DFT-HSE06 predicts that triclinic H$_{3}$OPF$_{6}$ [P$\bar{1}$] has a calculated band gap of 9.8 eV.

DFT-HSE06 gives hexagonal PtRu [P$\bar{6}$m2] a calculated band gap of 0.0 eV.

DFT-HSE06 predicts that trigonal PmTlGeBr$_{6}$ [P312] (remark: 4f levels left out) has a calculated band gap of 3.9 eV.

DFT-HSE06 gives rhombohedral PtCoSi$_{4}$ [R$\bar{3}$m] a calculated band gap of 0.0 eV.

DFT-HSE06 gives triclinic RuFrCl$_{4}$F$_{2}$ [P$\bar{1}$] (remark: not the ground state) a calculated band gap of 1.5 eV.

DFT-HSE06 predicts that AgBiIn4Se8 [R3m] has a calculated band gap of 0.2 eV.

DFT-HSE06 gives V7(PO4)6 [P-1] a calculated band gap of 0.1 eV.

TM gives Hf2SnS6 [P-31m] a calculated band gap of 0.8 eV.

LAK gives trigonal Mo$_{3}$TiSe$_{2}$Te$_{6}$ [P3m1] (uniaxial strain ε = -2% along [1$\bar{1}$00]) a calculated band gap of 0.0 eV.

DFT-HSE06 gives monoclinic PaLa$_{2}$K$_{2}$Se$_{6}$ [C2/m] a calculated band gap of 2.2 eV.

DFT-PBEsol gives ZnBiInS4 [Imma] a calculated band gap of 0.4 eV.

DFT-r2SCAN gives orthorhombic Pt$_{6}$Mg$_{5}$Sc [Cmmm] a calculated band gap of 0.0 eV.